- Nb₂MoO₆ (P2₁/c): r2SCAN conventional cell volume (Z = 4) 417.2 Å³
- Ge₂Te₃ (R3̄): r²SCAN+rVV10 volume of the conventional unit cell (hexagonal axes) 4070 Å³, number of formula units Z 24
- Fe2Co2Ni (C2/m): PET-OMat-S (machine-learned potential) unit-cell volume (10 atoms) 112.1 Å³
- BaCu2GeTe4 (Ama2): r²SCAN+rVV10 cell volume (32 atoms) 961.3 Å³
- TiHf3SSe7 (P3m1): HSE06+D3(BJ) unit-cell volume 268.8 Å³, number of formula units Z 1
- Nb₂Ru₃In₂ (R3̄m): r2SCAN unit-cell volume (hexagonal axes, 21 atoms) 374.2 Å³
- chalcopyrite cadmium silicon diarsenide (I4̄2d): r2SCAN volume of the unit cell (Z = 4) 383.4 Å³, volume per atom 23.96 Å³
- Sn3GePb2 (Imm2): PET-MAD-S 1.6 (machine-learned potential) cell volume 424.4 Å³, number of formula units Z 2, volume per atom 35.36 Å³
- wurtzite carborundum: EDIP (force field) conventional cell volume (Z = 2) 41.51 Å³
- ordered CdSnAs₀.₅Sb₁.₅ (C2): PBEsol unit cell volume (16 atoms) 522.0 Å³
- Sc₃SnN₂ (P6₃/mmc): r2SCAN volume of the conventional unit cell 180.0 Å³, number of formula units Z 2
- In₅SbPAs₃ (P1): PBEsol unit cell volume 288.5 Å³, number of formula units Z 1